{"formula": "Ir6Zn5Sn", "sg": "No. 71", "xc": "DFT (r2SCAN)", "intensity reflection coefficient at 450 nm [%]": 46, "intensity reflection coefficient at 550 nm [%]": 46, "intensity reflection coefficient at 633 nm [%]": 43, "intensity reflection coefficient at 650 nm [%]": 43}
{"formula": "Ag2Ta4O11", "sg": "R-3c", "xc": "DFT (r2SCAN)", "electron effective mass in the ab plane [m_0]": 0.47, "effective electron mass in the c direction [m_0]": 0.78}
{"formula": "Zr2CoNi", "sg": "No. 2", "xc": "DFT (r2SCAN)", "modulus of the nickel nuclear quadrupole coupling e²Qq/h [MHz]": 13.6, "highest Ni NQR frequency [MHz]": 6.95}
{"formula": "HfPdCoSi2", "sg": "No. 119", "xc": "LAK", "electronic DOS in a window of about ±0.2 eV centered on the Fermi energy [states/eV per atom]": 0.571}
{"formula": "C14H18CuMo4N10O13", "sg": "No. 2", "xc": "r²SCAN+rVV10", "E_exf [meV/Å^2]": 34.6, "E_exfol/atom [meV per atom]": 35, "monolayer ionization potential [eV]": 5.11, "E_vac − E_CBM (monolayer) [eV]": 3.56}
{"formula": "La3WC3", "sg": "No. 63", "xc": "DFT (r2SCAN)", "absorption cross section per unit volume of a small sphere in water from 400 to 700 nm [μm²/μm³]": 14, "absorption cross section per unit volume of a small sphere in water from 700 to 1350 nm [μm²/μm³]": 5.7}
{"formula": "ordered BiSI0.75Cl0.25", "sg": "No. 156", "xc": "PET-OMat-S+D3(BJ) (machine-learned potential)", "elastic stiffness c44 [GPa]": 8.01, "max. Γ phonon freq. (computed cell) [1/cm]": 248.0, "mixing enthalpy with respect to P3m1 BiSCl and P3m1 BiSI [meV per atom]": 2.934, "VRH Poisson's ratio": 0.272}
{"formula": "C5H6AgClN2O4", "sg": "No. 2", "xc": "r²SCAN+rVV10", "K0 [GPa]": 20}
{"formula": "ordered Cs0.5Rb0.5BeAs", "sg": "No. 8", "xc": "r²SCAN+rVV10 shifted to the HSE06 gap", "static refractive index n(0)": 2.41, "ion-clamped dielectric constant": 5.82, "refractive index n (λ = 589 nm)": 2.69, "birefringence Δn at long wavelengths": 0.452, "optical birefringence at 589 nm": 0.719, "direct optical absorption onset E_onset at 1 μm⁻¹ [eV]": 2.70}
{"formula": "Li2Pd3B", "sg": "No. 212", "xc": "optB88-vdW", "a-axis length [Å]": 6.814, "experiment": "a = 6.7 Å (polycrystal, electron diffraction)"}
{"formula": "Ba3WN4", "sg": "No. 61", "xc": "hybrid DFT (HSE06)", "E_form [eV atom⁻¹]": -0.95}
{"formula": "AgPbF6", "sg": "No. 2", "xc": "hybrid DFT (HSE06)", "calculated direct band gap [eV]": 2.82, "calculated band gap with SOC [eV]": 2.76}
{"formula": "bixbyite Tm2O3", "xc": "DFT (r2SCAN)", "average second-order on-site IFC of Tm atoms [N/m]": 271, "average second-order on-site IFC of O atoms [N/m]": 184}
{"formula": "CaCo2Ga", "sg": "No. 51", "xc": "DFT (r2SCAN)", "modulus of the gallium nuclear quadrupole coupling e²Qq/h [MHz]": 23.9, "highest Ga NQR frequency [MHz]": 12.2}
{"formula": "Sr2Te5Cl2", "sg": "No. 63", "xc": "rev-vdW-DF2", "net spin moment [μB per atom]": 0.00}
{"formula": "InZrTe2", "sg": "No. 160", "xc": "r²SCAN+rVV10", "(ρλ)_max (worst transport axis) [×10⁻¹⁶ Ω m²]": 42.7}